LiAlSi2O6 (space group C2/c)
functional: r²SCAN
average phonon frequency of the Li atoms: 292 cm^-1
average phonon frequency of the Al atoms: 413 cm^-1
average phonon frequency of the Si atoms: 605 cm^-1
average phonon frequency of the O atoms: 535 cm^-1

monoclinic TlZrF<sub>5</sub> (space group P2<sub>1</sub>/c)
functional: r²SCAN
average phonon frequency of the Tl atoms: 40 cm^-1
average phonon frequency of the Zr atoms: 247 cm^-1
average phonon frequency of the F atoms: 289 cm^-1

orthorhombic silver sulfide (Ag<sub>2</sub>S) (space group P2<sub>1</sub>2<sub>1</sub>2)
functional: r2SCAN+rVV10
average phonon frequency of the Ag atoms: 89 cm^-1
average phonon frequency of the S atoms: 223 cm^-1

V2Fe3Ge2 (space group R3m)
functional: r²SCAN
average phonon frequency of the V atoms: 251 cm^-1
average phonon frequency of the Fe atoms: 264 cm^-1
average phonon frequency of the Ge atoms: 212 cm^-1

ZnBa2B6O12 (space group P-1)
functional: r²SCAN
average phonon frequency of the Ba atoms: 97 cm^-1
average phonon frequency of the Zn atoms: 184 cm^-1
average phonon frequency of the B atoms: 910 cm^-1
average phonon frequency of the O atoms: 522 cm^-1

monoclinic Ca<sub>2</sub>NbWO<sub>6</sub> (space group P2<sub>1</sub>/c)
functional: r2SCAN+U
average phonon frequency of the Ca atoms: 203 cm^-1
average phonon frequency of the Nb atoms: 258 cm^-1
average phonon frequency of the W atoms: 170 cm^-1
average phonon frequency of the O atoms: 413 cm^-1

monoclinic CsSb<sub>2</sub>F<sub>7</sub> (space group C2/c)
functional: r²SCAN
average phonon frequency of the Cs atoms: 58 cm^-1
average phonon frequency of the Sb atoms: 155 cm^-1
average phonon frequency of the F atoms: 263 cm^-1

tetragonal CaMg<sub>6</sub>VO<sub>8</sub> (space group P4/mmm)
functional: r2SCAN+U
average phonon frequency of the Ca atoms: 327 cm^-1
average phonon frequency of the Mg atoms: 318 cm^-1
average phonon frequency of the V atoms: 268 cm^-1
average phonon frequency of the O atoms: 421 cm^-1

monoclinic K<sub>2</sub>CoO<sub>2</sub> (space group P2<sub>1</sub>/c)
functional: r2SCAN+U
average phonon frequency of the K atoms: 131 cm^-1
average phonon frequency of the Co atoms: 201 cm^-1
average phonon frequency of the O atoms: 341 cm^-1

trigonal YAgTe<sub>2</sub> (space group P3m1)
functional: r2SCAN+rVV10
average phonon frequency of the Ag atoms: 76 cm^-1
average phonon frequency of the Y atoms: 122 cm^-1
average phonon frequency of the Te atoms: 103 cm^-1

FeN (space group F-43m)
functional: r²SCAN
average phonon frequency of the Fe atoms: 235 cm^-1
average phonon frequency of the N atoms: 502 cm^-1

rhombohedral CaMnF<sub>6</sub> (space group R-3)
functional: r2SCAN+U
average phonon frequency of the Ca atoms: 219 cm^-1
average phonon frequency of the Mn atoms: 389 cm^-1
average phonon frequency of the F atoms: 311 cm^-1

rhombohedral K<sub>2</sub>Zn(SeO<sub>3</sub>)<sub>2</sub> (space group R-3m)
functional: r²SCAN
average phonon frequency of the K atoms: 125 cm^-1
average phonon frequency of the Zn atoms: 155 cm^-1
average phonon frequency of the Se atoms: 260 cm^-1
average phonon frequency of the O atoms: 404 cm^-1

monoclinic manganese(II) phosphate (Mn<sub>3</sub>(PO<sub>4</sub>)<sub>2</sub>) (space group P2<sub>1</sub>/c)
functional: r2SCAN+U
average phonon frequency of the Mn atoms: 182 cm^-1
average phonon frequency of the P atoms: 639 cm^-1
average phonon frequency of the O atoms: 501 cm^-1

spinel manganese ferrite
functional: r2SCAN+U
average phonon frequency of the Mn atoms: 212 cm^-1
average phonon frequency of the Fe atoms: 241 cm^-1
average phonon frequency of the O atoms: 429 cm^-1

monoclinic antimony selenide (Sb<sub>2</sub>Se<sub>3</sub>) (space group C2/m)
functional: r2SCAN+rVV10
average phonon frequency of the Sb atoms: 99 cm^-1
average phonon frequency of the Se atoms: 121 cm^-1

orthorhombic Li<sub>2</sub>(N<sub>2</sub>H<sub>4</sub>)(BH<sub>4</sub>)<sub>2</sub> (space group P2<sub>1</sub>2<sub>1</sub>2<sub>1</sub>)
functional: r2SCAN+rVV10
average phonon frequency of the Li atoms: 323 cm^-1
average phonon frequency of the B atoms: 565 cm^-1
average phonon frequency of the N atoms: 590 cm^-1
average phonon frequency of the H atoms: 1471 cm^-1

monoclinic Y<sub>5</sub>ScN<sub>6</sub> (space group C2/m)
functional: r²SCAN
average phonon frequency of the Y atoms: 192 cm^-1
average phonon frequency of the Sc atoms: 224 cm^-1
average phonon frequency of the N atoms: 411 cm^-1

trigonal CaZn<sub>2</sub>F<sub>6</sub> (space group P-31m)
functional: r²SCAN
average phonon frequency of the Ca atoms: 224 cm^-1
average phonon frequency of the Zn atoms: 192 cm^-1
average phonon frequency of the F atoms: 277 cm^-1

Sr3AcMn2O8 (space group Amm2)
functional: r2SCAN+U
average phonon frequency of the Sr atoms: 144 cm^-1
average phonon frequency of the Mn atoms: 316 cm^-1
average phonon frequency of the Ac atoms: 108 cm^-1
average phonon frequency of the O atoms: 350 cm^-1

cubic BaRu<sub>4</sub>Sb<sub>12</sub> (space group Im-3)
functional: r²SCAN
average phonon frequency of the Ba atoms: 84 cm^-1
average phonon frequency of the Ru atoms: 175 cm^-1
average phonon frequency of the Sb atoms: 130 cm^-1

triclinic MnInCr<sub>2</sub>O<sub>6</sub> (space group P1)
functional: r2SCAN+U
average phonon frequency of the Mn atoms: 272 cm^-1
average phonon frequency of the In atoms: 174 cm^-1
average phonon frequency of the Cr atoms: 312 cm^-1
average phonon frequency of the O atoms: 458 cm^-1

Ba2Bi2O7 (space group Imma)
functional: r²SCAN
average phonon frequency of the Ba atoms: 99 cm^-1
average phonon frequency of the Bi atoms: 151 cm^-1
average phonon frequency of the O atoms: 360 cm^-1

monoclinic Cd<sub>3</sub>Se<sub>2</sub>S (space group Cc)
functional: r2SCAN+rVV10
average phonon frequency of the Cd atoms: 99 cm^-1
average phonon frequency of the Se atoms: 150 cm^-1
average phonon frequency of the S atoms: 247 cm^-1

monoclinic SnGe<sub>2</sub>O<sub>6</sub> (space group C2/c)
functional: r²SCAN
average phonon frequency of the Sn atoms: 206 cm^-1
average phonon frequency of the Ge atoms: 303 cm^-1
average phonon frequency of the O atoms: 481 cm^-1

cubic LiRhO<sub>2</sub>
functional: r²SCAN
average phonon frequency of the Li atoms: 260 cm^-1
average phonon frequency of the Rh atoms: 256 cm^-1
average phonon frequency of the O atoms: 448 cm^-1

Y3ONS2 (space group C2/m)
functional: r²SCAN
average phonon frequency of the Y atoms: 177 cm^-1
average phonon frequency of the O atoms: 412 cm^-1
average phonon frequency of the N atoms: 484 cm^-1
average phonon frequency of the S atoms: 228 cm^-1

monoclinic sodium stannate (Na<sub>2</sub>SnO<sub>3</sub>) (space group C2/c)
functional: r²SCAN
average phonon frequency of the Na atoms: 219 cm^-1
average phonon frequency of the Sn atoms: 209 cm^-1
average phonon frequency of the O atoms: 424 cm^-1

rhombohedral DyZnPO (space group R-3m)
functional: r²SCAN
average phonon frequency of the Dy atoms: 128 cm^-1
average phonon frequency of the Zn atoms: 148 cm^-1
average phonon frequency of the P atoms: 289 cm^-1
average phonon frequency of the O atoms: 396 cm^-1

Ba2SeO5 (space group I4mm)
functional: r²SCAN
average phonon frequency of the Ba atoms: 99 cm^-1
average phonon frequency of the Se atoms: 324 cm^-1
average phonon frequency of the O atoms: 408 cm^-1

tetragonal Mn<sub>5</sub>SiB<sub>2</sub> (space group I4/mcm)
functional: r²SCAN
average phonon frequency of the Mn atoms: 246 cm^-1
average phonon frequency of the Si atoms: 367 cm^-1
average phonon frequency of the B atoms: 538 cm^-1

tetragonal silver iodide (space group P4/nmm)
functional: r2SCAN+rVV10
average phonon frequency of the Ag atoms: 63 cm^-1
average phonon frequency of the I atoms: 82 cm^-1